Y2Cu2O5 (yttrium copper oxide) (C2/m)
functional: DFT (r2SCAN)
cell volume V: 218.2 Å³
number of formula units Z: 2
volume per atom: 12.12 Å³

Ti2Fe12P7 (titanium iron phosphide) (P-6)
functional: DFT (r2SCAN)
conventional cell volume (Z = 1): 239.4 Å³

Rb2GeW3O12 (C2)
functional: DFT (r2SCAN)
volume of the unit cell (Z = 2): 524.2 Å³
volume per atom: 14.56 Å³

YMg4In intermetallic (F-43m)
functional: DFT (LDA)
cell volume (24 atoms): 558.5 Å³

InBP2 (I-42d)
functional: r2SCAN+rVV10
volume of the conventional unit cell (16 atoms): 277.0 Å³
volume per atom: 17.31 Å³

In2Ga2SSe3 (Pm)
functional: HSE06+D3(BJ)
volume of the unit cell: 200.3 Å³
number of formula units Z: 1
volume per atom: 25.04 Å³

TaMnIrAl intermetallic (F-43m)
functional: LAK
conventional cell volume (16 atoms): 230.5 Å³

La2Rh2Au3 intermetallic (C2/m)
functional: DFT (r2SCAN)
unit cell volume (Z = 2): 296.7 Å³
volume per atom: 21.19 Å³

CrN (chromium nitride) (I4/mmm)
functional: BLYP
unit cell volume: 37.08 Å³
number of formula units Z: 2

ZrIrSi (zirconium iridium silicide) (Pnma)
functional: DFT (r2SCAN)
unit cell volume: 192.5 Å³
number of formula units Z: 4

ordered WTe1.75Se0.25 (Cm)
functional: r2SCAN+rVV10
volume of the conventional unit cell: 605.5 Å³
number of atoms in the cell: 24

Li6TiSi (lithium titanium silicide) (Pmmn)
functional: DFT (r2SCAN)
cell volume (Z = 10): 1551 Å³
volume per atom: 19.39 Å³

cubic KBH4 (F-43m)
functional: hybrid DFT (HSE06)
unit cell volume: 296.6 Å³
number of formula units Z: 4

RhTa3O8 (rhodium tantalum oxide) (P2/m)
functional: DFT (PBE)
conventional cell volume: 144.1 Å³
number of atoms in the cell: 12
volume per atom: 12.01 Å³

MgAgSn (I4/mmm)
functional: DFT (r2SCAN)
volume of the conventional unit cell: 259.9 Å³
number of atoms in the cell: 12

Cr6GaBi intermetallic (P-6m2)
functional: DFT (PBE)
unit cell volume: 111.6 Å³
number of formula units Z: 1